Calculated properties

SiTeS [No. 12] by r2SCAN+rVV10 with independent particles and HSE06's gap, at 589 nm => birefringence at 589 nm (if below the direct band gap) 0.612, refractive index n at 589 nm (below the direct band gap) 2.65